{"compound": "Ga2UCl6", "space_group": "P21/c", "method": "r2SCAN+U", "energy above the convex hull [meV/atom]": 131, "calculated density [g cm⁻³]": 3.48}
{"compound": "orthorhombic AgTaO3", "space_group": "Cmcm", "experiment": "AgTaO3 (perovskite type): density 9.244 g/cm³ (X-ray cell volume)", "method": "r2SCAN", "energy above the convex hull [meV/atom]": 0.0, "cohesive energy of the solid [eV atom⁻¹]": 6.10, "calculated density [g cm⁻³]": 9.23, "formation energy with SOC [eV atom⁻¹]": -2.225}
{"compound": "Ni5GeO4(BO3)2", "space_group": "Pmc2_1", "method": "r2SCAN+U", "energy above the convex hull [meV/atom]": 48, "calculated density [g cm⁻³]": 5.44}
{"compound": "Mg2CrO2(BO3)", "space_group": "Pbam", "method": "r2SCAN+U", "energy above the convex hull [meV/atom]": 0.0, "calculated density [g cm⁻³]": 3.78}
{"compound": "rubidium manganese fluoride Rb2MnF5", "space_group": "P4/mmm", "method": "r2SCAN+U", "energy above the convex hull [meV/atom]": 0.0, "calculated density [g cm⁻³]": 3.52}
{"compound": "C19H16N2", "space_group": "P-1", "method": "r2SCAN+rVV10", "energy above the convex hull [meV/atom]": 135, "cohesive energy of the solid [eV atom⁻¹]": 5.26, "calculated density [g cm⁻³]": 1.35}
{"compound": "C7H5F2NO", "space_group": "P2_1/c", "method": "r2SCAN+rVV10", "energy above the convex hull [meV/atom]": 283, "cohesive energy of the solid [eV atom⁻¹]": 5.13, "calculated density [g cm⁻³]": 1.67}
{"compound": "sodium tin telluride Na4SnTe4", "space_group": "P2_12_12_1", "experiment": "density 4.15 g/cm³ (orthorhombic, direct density measurement)", "method": "r2SCAN+rVV10", "energy above the convex hull [meV/atom]": 0.0, "cohesive energy of the solid [eV atom⁻¹]": 2.85, "calculated density [g cm⁻³]": 4.21, "formation energy with SOC [eV atom⁻¹]": -0.840}